DFT results

1. chromium manganese silicide (Cr3Mn8Si8) (Pnma): DFT (r2SCAN) cell volume V 935.6 Å³, number of atoms in the cell 76, volume per atom 12.31 Å³